{"compound": "3R-WSe2", "space_group": "R3m, no. 160", "method": "PBE+D3(BJ)", "volume of the conventional unit cell (hexagonal axes, Z = 3) [Å³]": 178.3, "volume per atom [Å³]": 19.82}
{"compound": "monoclinic LaTh3C8", "space_group": "C2, no. 5", "method": "r2SCAN+rVV10", "volume of the conventional unit cell (Z = 2) [Å³]": 380.6}
{"compound": "vacancy-ordered double perovskite Cs2PbCl6", "method": "PET-OMat-S (machine-learned potential)", "volume of the conventional unit cell [Å³]": 1276, "number of formula units Z": 4, "volume per atom [Å³]": 35.46}
{"compound": "monoclinic Zr5O2N5", "space_group": "C2/m, no. 12", "method": "DFT-r2SCAN", "volume of the conventional unit cell (24 atoms) [Å³]": 287.3}
{"compound": "monoclinic Pt5B", "space_group": "P2_1/c, no. 14", "method": "DFT-r2SCAN", "volume of the conventional unit cell (24 atoms) [Å³]": 341.3, "volume per atom [Å³]": 14.22}
{"compound": "cubic Ta3NbCo4Ge4", "space_group": "P-43m, no. 215", "method": "DFT-r2SCAN", "volume of the conventional unit cell (12 atoms) [Å³]": 181.8}
{"compound": "orthorhombic BaAg2MnS4", "space_group": "I222, no. 23", "method": "DFT-PBEsol", "volume of the conventional unit cell [Å³]": 344.7, "number of formula units Z": 2}
{"compound": "monoclinic Ta5NbN3", "space_group": "Cm, no. 8", "method": "PET-OMAD-S (machine-learned potential)", "volume of the conventional unit cell (Z = 2) [Å³]": 236.1}
{"compound": "hexagonal ZrTi2", "space_group": "P6/mmm, no. 191", "method": "DFT (LDA)", "volume of the conventional unit cell [Å³]": 54.00, "number of atoms in the cell": 3, "volume per atom [Å³]": 18.00}
{"compound": "monoclinic La3PTe2", "space_group": "C2/m, no. 12", "method": "DFT-r2SCAN", "volume of the conventional unit cell (24 atoms) [Å³]": 768.7}
{"compound": "delta-CsPbI3", "space_group": "Pnma", "method": "r2SCAN+D3", "volume of the conventional unit cell [Å³]": 901.6, "number of atoms in the cell": 20}
{"compound": "RuCuAl2", "space_group": "Fm-3m", "method": "DFT-PBEsol", "volume of the conventional unit cell (16 atoms) [Å³]": 208.2, "volume per atom [Å³]": 13.01}